B20 CoSi (P213) by PET-OMAD-S (machine-learned potential) -> volume of the conventional unit cell (Z = 4) 84.29 Å³